Computed values

Formula; Space group; Method; Result
titanite (calcium titanium silicate); C2/c; r²SCAN; cell volume (32 atoms) 368.3 Å³
Al6AsPS4; C2/m; r²SCAN; "cell volume 410.9 Å³; number of atoms in the cell 24"
IrRhSi₂; P2₁/m; SevenNet-l3i5 (machine-learned potential); "cell volume 113.5 Å³; number of formula units Z 2; volume per atom 14.19 Å³"
Y₂CoGe₄; Amm2; r²SCAN; cell volume (14 atoms) 268.2 Å³
PrRh₂P₂; P4/nmm; r²SCAN; "cell volume 166.7 Å³; number of atoms in the cell 10; volume per atom 16.67 Å³"
L12 PdPt₃; -; PBEsol; "cell volume (Z = 1) 59.45 Å³; volume per atom 14.86 Å³"
Cu₄BN₂Cl; P4/mmm; SCAN; "cell volume 97.13 Å³; number of atoms in the cell 8"
Cs₂PtH₆; Fm3̄m; mBEEF; "cell volume 752.2 Å³; number of formula units Z 4"